AlGeO3 (space group P-31m) / r2SCAN with spin–orbit coupling / r2SCAN-calculated gap including spin-orbit effects: 4.10 eV
ordered InAl0.5Ga0.5Se3 (space group P1), under 8 GPa pressure / r²SCAN / lowest zone-centre optic mode frequency (negative when imaginary): 46.02 cm-1 / mean electronic dielectric constant ε∞: 7.526 / long-wavelength refractive index n∞ averaged over polarisation directions: 2.743
hcp Tb (space group P63/mmc) / vdW-DF3-opt2 / lattice constant a: 3.562 angstrom / unit cell dimension c: 5.593 angstrom [measured: a = 3.6, c = 5.67 Å (hcp (A3))]
MnGe2F6 (space group C2/c) / r2SCAN with spin–orbit coupling / anisotropy constant K: 0.056 MJ/m³ / magnetocrystalline anisotropy energy: 0.049 meV per magnetic atom
ZrSHCl (space group R3m), uniaxially strained by +2.4% along [1-100] / rVV10 / lowest zone-centre optic mode frequency (negative when imaginary): 168.3 cm-1
TlSr3 (space group P4/mmm) / r2SCAN+D3(BJ) (remark: doubtful) / density of states N(E) averaged over approximately EF ± 0.2 eV: 0.881 states/eV per atom
RbNbF3 (space group Pm-3m) / HSE06 (remark: doubtful: the cells may be in different spin or electronic states, so their differences needn't come from the stated change) / V/N: 16 Å³/atom
LaSe2F (space group Cm) / r²SCAN / electron effective mass for density of states calculations: 0.47 m₀ / conduction-band effective DOS at 300 K: 8e+18 per cm³ / CB1–CB2 separation: 1.39 eV / mh: 0.69 m₀ / hole DOS effective mass: 0.87 m₀ / effective valence band density of states (300 K): 2e+19 per cm³